Ba₂InZrO₆ (P4/mmm)
functional: r2SCAN
volume: 15.0 Å³/atom

Cs₂PbCuF₆ (Fm-3m)
functional: r2SCAN
energy above hull: 29 meV/atom
cohesive energy: 3.86 eV/atom
density: 5.96 g/cm³
formation energy with spin-orbit coupling: -2.484 eV/atom

Ga₂AlAsTe₃ (Cm)
functional: r2SCAN+rVV10
elastic constant (C11): 95.4 GPa
elastic constant (C12): 13.3 GPa
elastic constant (C13): 23.0 GPa
elastic constant (C22): 95.0 GPa
elastic constant (C23): 26.2 GPa
elastic constant (C33): 78.9 GPa

Tc₇Ir (P-6m2)
functional: r2SCAN
shear modulus: 172 GPa
Young's modulus: 441 GPa

NiTi₂O₅ (C2/c), 600 K
functional: r2SCAN+U
cubic forces at classical thermal displacements percent of harmonic: 21
four phonon percent of heat carrying phonons scattering: 9
tunnelling percent of conductivity: 22

amorphous La₂₉.₁Ta₅.₂Zr₃O₆₂.₇
functional: r2SCAN+rVV10
remark: a learned potential made the glass
density: 6.46 g/cm³

RbTiO(PO4) (Pna21), interstitial Rb
functional: r2SCAN with HSE06 band edges
remark: further charges may be stable
unpaired electrons (charge +1): 0.00
unpaired electrons (charge 0): 1

CaNiO₂ (P4/mmm), under 4 GPa pressure
functional: PBEsol+DMFT
largest lasting moment of a d shell in the paramagnet: 1.655 μB
largest instantaneous moment of a d shell: 1.770 μB

Ag₄SF₃ (P2/c)
functional: r2SCAN
states at the Fermi level per eV per atom of its element (Ag 4d): 0.37
states at the Fermi level per eV per atom of its element (S 3p): 1.52
states at the Fermi level per eV per atom of its element (F 2p): 0.12

TlSrFe₂Cl₈ (C2/m)
functional: r2SCAN+U+rVV10
sizes of spin moments (with spin-orbit coupling, Fe): 3.71 μB
net spin moment (with spin-orbit coupling): 9.00 μB per formula unit

La2CuP2O (C2/m)
functional: r2SCAN
energy above hull: 0.0 meV/atom
cohesive energy: 5.51 eV/atom
density: 5.75 g/cm³

Fr2Te (Fm-3m), (331) surface
functional: r2SCAN+rVV10
surface energy: 0.21 J/m2